Computed values

Crystal  Symmetry  Theory  Remark  Magnetic moment [μB per formula unit]
Mg13Cd7Zn14SnSe35  P1  HSEsol  -  0.00
Na2Be2Ni7ScAl12O36  P3  r²SCAN  the magnetic order is undecided  3.0
orthorhombic Nb$_{2}$WVO$_{8}$  Cmm2, #35  r²SCAN  not the ground state  2.82
monoclinic Cs$_{4}$MgS$_{3}$  P2$_{1}$, #4  r2SCAN+rVV10  -  0.00
Ca2AuAs  Fm-3m  GGA-PBE  -  0.00
tetragonal LaCoGe  P4/nmm, #129  HSE  other calculations of this phase find no net moment  1.86
tetragonal BaPbTi$_{2}$O$_{6}$  I4mm, #107  r²SCAN  -  0.00
trigonal lithium hexafluoroplumbate (Li$_{2}$PbF$_{6}$)  P-31m, #162  r2SCAN+rVV10  -  0.00
monoclinic CeScCdH$_{7}$  C2/m, #12  r2SCAN+rVV10  -  0.00
cubic hafnium oxysulfide (HfOS)  P2$_{1}$3, #198  r2SCANh  -  0.00
La4MgSi3O13  P63  r²SCAN  -  0.00
cubic antimony arsenide (SbAs)  P2$_{1}$3, #198  r²SCAN  -  0.00
rhombohedral RbTbS$_{2}$  R-3m, #166  r2SCAN+rVV10  4f moments left out  0.00
tetragonal FrAmCl$_{3}$  I4/mcm, #140  r2SCAN+rVV10  -  7.0
orthorhombic YScPt$_{2}$  Pbcm, #57  r²SCAN  -  0.00
tetragonal LiBr$_{2}$  I4/mmm, #139  r2SCAN+rVV10  -  0.00
rhombohedral Fe$_{3}$PbSn  R-3m, #166  GGA-PBE  another spin order may be lower  6.40
rhombohedral LaTbSbS  R3m, #160  rev-vdW-DF2  4f moments left out  0.00
tetragonal CaYIr$_{4}$Ge$_{4}$  P4/mmm, #123  r²SCAN  -  0.00
tetragonal MoFe$_{42}$Si$_{13}$As$_{2}$  I4mm, #107  r²SCAN  the magnetic order is undecided  96.23
tetragonal Mg$_{2}$CdZn$_{2}$S$_{5}$  I-4m2, #119  HSE  -  0.00
orthorhombic Sr$_{2}$FeO$_{3}$  Immm, #71  r²SCAN  other calculations of this phase find no net moment  4.00
CrFe3As3  Cmcm  r2SCAN+rVV10  the magnetic order is undecided  11.01
triclinic SbAs$_{7}$O$_{20}$  P1, #1  r2SCAN+rVV10  -  0.00